First-principles data

orthorhombic GeF2 (germanium difluoride) (P212121)
functional: r2SCAN+rVV10
heat of formation: -2.20 eV per atom
measured: formation enthalpy = -157.35 kcal/mol (298 K)

CsLiSe (P-6m2)
functional: PBEsol
heat of formation: -1.15 eV per atom

C5H6N4OS (C2/c)
functional: r2SCAN+rVV10
heat of formation: -0.21 eV per atom

hexagonal Ag2CoSn (P63/mmc)
functional: MACE-MPA-0 (machine-learned potential)
heat of formation: 0.19 eV per atom

monoclinic Ta2Se5 (C2/m)
functional: r2SCAN
heat of formation: -0.53 eV per atom

tetragonal NaBZrO4 (I-4)
functional: TPSS
remark: doubtful: it includes the strain energy of another functional's geometry
heat of formation: -2.64 eV per atom

tetragonal Na2ZnSiS4 (I-4)
functional: r2SCAN
heat of formation: -1.12 eV per atom

monoclinic Ta4Al3GaB4 (Cm)
functional: MACE-MPA-0 (machine-learned potential)
heat of formation: -0.50 eV per atom

monoclinic Ti6NS2 (C2/m)
functional: r2SCAN
heat of formation: -1.25 eV per atom

hexagonal SrNi2Ge (P63/mmc)
functional: GAM
heat of formation: -0.18 eV per atom

monoclinic K3RhCl6 (P21/c)
functional: r2SCAN+rVV10
heat of formation: -1.78 eV per atom

monoclinic Ni2P5O16 (P2/c)
functional: r2SCAN+U
heat of formation: -1.97 eV per atom

monoclinic Na2Am(CO3)(PO4) (P21/m)
functional: r2SCAN
heat of formation: -2.40 eV per atom

Ti5SiSb2 (I4/mcm)
functional: r2SCAN
heat of formation: -0.70 eV per atom

cubic BaPt4Si12 (Im-3)
functional: r2SCAN
heat of formation: -0.39 eV per atom

monoclinic AlSbSe4 (C2/m)
functional: r2SCAN+rVV10
remark: doubtful: it includes the strain energy of another functional's geometry
heat of formation: -0.44 eV per atom

ScAlO3 perovskite (Pnma)
functional: PBE0
heat of formation: -3.44 eV per atom

Co5CuP (P4/mmm)
functional: r2SCAN
heat of formation: 0.00 eV per atom

tetragonal Cs2PaO4 (I4/mmm)
functional: r2SCAN
heat of formation: -2.66 eV per atom

L21-Ni2TiAl
functional: PET-OMATPES (a learned potential that was trained on r2SCAN), at its own relaxed structure and not DFT's
heat of formation: -0.63 eV per atom

cubic ScNi4Ag (F-43m)
functional: r2SCAN
heat of formation: -0.27 eV per atom

rhombohedral ZnSc2GeO6 (R3)
functional: r2SCAN
heat of formation: -2.76 eV per atom

HfZr3Bi2As2 (P3m1)
functional: r2SCAN
heat of formation: -0.91 eV per atom

rhombohedral In2Al3NP4 (R3m)
functional: r2SCAN+D3(BJ)
remark: doubtful: it includes the strain energy of another functional's geometry
heat of formation: -0.47 eV per atom

monoclinic Tl6IBr5 (C2/m)
functional: r2SCAN+rVV10
heat of formation: -0.88 eV per atom

rhombohedral Th3ZrC4 (R-3m)
functional: HSE06
heat of formation: -0.41 eV per atom

In8AsP3Sb4 (C2)
functional: PBEsol
heat of formation: -0.12 eV per atom

orthorhombic LaIrB (Cmce)
functional: r2SCAN
heat of formation: -0.75 eV per atom

Zr2RuPtSb2 (I-42d)
functional: r2SCAN
heat of formation: -1.03 eV per atom

CoCrV4O12 (P1)
functional: r2SCAN+U
heat of formation: -2.22 eV per atom

KZrAsO5 (C2/c)
functional: SevenNet-l3i5 (machine-learned potential)
heat of formation: -2.21 eV per atom

tetragonal ScAgGa2 (P4/mmm)
functional: PBEsol
heat of formation: -0.44 eV per atom